Simulation summary

Task: estimate the r²SCAN result for tetragonal NaPb (space group I4_1/acd, tetragonal).
Answer: electron band mass 0.26 m_e

Task: estimate the r²SCAN result for a (111)-oriented cubic Mn23B6 surface (space group Fm-3m, cubic) (remark: on the second side of (111), nearest to Mn).
Answer: H2O dissociation barrier relative to the adsorbed molecule at the r2SCAN level 0.52 eV and E_TS for H2O dissociation in r2SCAN -0.223 eV

Q: What does r²SCAN give for monoclinic HfZr2Fe (space group C2/m, monoclinic)?
A: The electric field gradient V_zz at Hf is 12.1 ×10²¹ V/m², the Hf-site field-gradient asymmetry parameter is 0.30, the absolute value of the nuclear quadrupole coupling constant of hafnium is 984 MHz, the highest nuclear quadrupole resonance frequency of hafnium is 209 MHz, the electric field gradient V_zz at Fe is 4.37 ×10²¹ V/m² and the Fe-site field-gradient asymmetry parameter is 0.22.

Q: What does r²SCAN+rVV10 give for monoclinic Ba4IrAuI2 (space group P2/m, monoclinic)?
A: The mean interband ε″ (800–2500 nm) is 3.8.